Calculations on chalcopyrite LiGaTe2 (I-42d) (gap: own, wavelength: 248, period: 100, width: 30, height: 150) with r2SCAN+rVV10, with independent particles yield a thin-film refractive index (n) at λ = 248 nm of 2.71 and a film extinction coefficient at 248 nm of 1.82.